{"compound": "silver copper zirconium selenide (AgCuZrSe3)", "space_group": "P21/m, #11", "method": "r²SCAN", "mean atomic volume [Å³ per atom]": 21.9}